Calculated properties

Mg5PdAu2 [Pbam] by DFT-r2SCAN -> ΔE_hull 33 meV per atom, cohesive energy per atom 2.97 eV per atom, electronic density of states at the Fermi level N(EF) 0.34 per eV per atom, γ_bare 6.32 mJ/(mol K²), density ρ 7.23 g/cm³, spin-orbit-corrected formation energy per atom -0.537 eV per atom
Ni15In4Si [P4/mmm] by DFT-r2SCAN -> ΔE_hull 62 meV per atom, cohesive energy per atom 4.32 eV per atom, electronic density of states at the Fermi level N(EF) 0.73 per eV per atom, γ_bare 34.4 mJ/(mol K²), density ρ 9.31 g/cm³